First-principles data

| formula | symmetry | theory | remark | magnetic moment per formula unit [μB] |
|---|---|---|---|---|
| intermetallic Th4Fe13Sn5 | P4/mbm | DFT (r2SCAN) | - | 33.52 |
| ZnICl | P42/nmc | rev-vdW-DF2 | - | 0.00 |
| BaSr3Cu12O16 | Immm | hybrid DFT (HSE06) | the magnetic order is undecided | 0.00 |
| infinite-layer LaNiO2 | - | DFT (r2SCAN) | doubtful; other calculations of this phase find no net moment | 0.93 |
| orthorhombic YF3 | - | r2SCAN0 | - | 0.00 |
| Ca3Sc2TaN6 | C2/m | DFT (r2SCAN) | - | 0.00 |
| MnIn2S2Se2 | P1 | DFT (r2SCAN) | another spin order may be lower | 5.00 |
| MgZn3O4 | Cm | hybrid DFT (HSE06) | - | 0.00 |
| palladium sulfide Pd2S | P2_12_12 | r2SCAN+rVV10 | - | 0.00 |
| AgIn3Te2Se3 | P1 | r2SCAN+rVV10 | - | 0.00 |
| sodium palladium germanide Na2PdGe | P6_3/mmc | DFT (r2SCAN) | - | 0.00 |
| Mg4MnSe2Te3 | Imm2 | HSEsol | not the ground state | 5.0 |